First-principles data

Crystal, Symmetry, Case, Method, Result
Na2PtC2, P-3m1, -, r²SCAN, conduction-band effective mass 0.17 m₀
fergusonite YNbO4, C2/c, -, r2SCAN+rVV10, modulus of elasticity in shear 67 GPa; elastic modulus (E) 176 GPa
La4CuMn3O12, No. 2, -, HSE06, calculated band-gap energy 0.00 eV
GeVTe6, No. 12, "(20-1) surface, Te-terminated, with Te and Te beneath", r2SCAN+rVV10, azimuthally averaged tensile surface stress 0.1 N/m